Simulation summary

Crystal  Symmetry  Theory  Remark  Result
KLiPbS$_2$  C2/m  r2SCAN+rVV10  -  ΔH$_f$ -1.11 eV atom⁻¹
La$_2$Y$_7$  P-31m  r2SCAN  -  atomic volume 34.6 A^3/atom
AgCu$_2$SbS$_4$  I-42m  r2SCAN + SOC  The undoped crystal's own electrons and holes change the coefficient by 10 μV/K or more up to 10¹⁹ per cm³ at 300 K, up to 10²⁰ at 600 K and up to 10²⁰ at 900 K, and the second set's often at heavier doping and lower temperature too. Those values, of which some even have their sign reversed, hang on the gap, and on giving electrons and holes the same relaxation time. r2SCAN usually makes a gap too narrow. HSE06 gives these bands a gap of 0.72 eV  undoped thermopower S at 300 K with relaxation time inversely proportional to the DOS -49 uV/K; undoped thermopower S at 600 K with relaxation time inversely proportional to the DOS -27 uV/K; undoped thermopower S at 900 K with relaxation time inversely proportional to the DOS -18 uV/K
ScAuAl  Pnma  r2SCAN  -  bare conduction-electron plasma energy E$_p$ 3.69 eV; smallest principal value of unscreened ħω_p 3.04 eV; lowest volume plasmon energy E$_p$ 13.53 eV; solar absorptance at zero transmittance 45 %; visible light transmittance of a 10 nm film 29 %; hyperbolic bandwidth 0.00 eV